First-principles data

- LaVSe3 (space group Pnma, orthorhombic): r2SCAN meta-GGA ΔHf -1.67 eV per atom
- Ca3Pd9B2Bi (space group P-3m1, trigonal): r2SCAN meta-GGA ΔHf -0.57 eV per atom
- LiCe2CuO2Te2 (space group P-4m2, tetragonal): r2SCAN meta-GGA ΔHf -2.24 eV per atom
- Ta2WC3 (space group Pnma, orthorhombic): r2SCAN meta-GGA ΔHf -0.46 eV per atom
- Ta4NbMo3 (space group Pmmm): r2SCAN meta-GGA ΔHf -0.14 eV per atom
- Ba2Ir3Pt (space group C2/c, monoclinic): PET-OMat-S (machine-learned potential) ΔHf -0.19 eV per atom
- lithium aluminum selenide (space group R3m, rhombohedral): r2SCAN meta-GGA ΔHf -1.14 eV per atom
- Fe9Al13Ge2 (space group C2/m, monoclinic): r2SCAN meta-GGA ΔHf -0.18 eV per atom
- PaVO5 (space group C2/c): r2SCAN meta-GGA ΔHf -3.19 eV per atom
- Eu3(BH4)3(BO3) (space group Cmc21, orthorhombic): r2SCAN meta-GGA ΔHf -1.08 eV per atom
- Ce2SeBr2 (space group R-3m): r²SCAN+rVV10 ΔHf -2.04 eV per atom
- Hf2Se5 (space group Cmcm): r²SCAN+rVV10 ΔHf -1.26 eV per atom
- Ag2Au3Zn7 (space group P2/m, monoclinic): r2SCAN meta-GGA ΔHf -0.08 eV per atom
- Ga8SnO12F4 (space group C2/m): rev-vdW-DF2 ΔHf -2.06 eV per atom
- SiGe (space group P4322, tetragonal): DFT-LDA (remark: doubtful: it includes the strain energy of another functional's geometry) ΔHf 0.01 eV per atom
- SrCd2Bi2 (space group P-3m1): WC (remark: doubtful: it includes the strain energy of another functional's geometry) ΔHf -0.38 eV per atom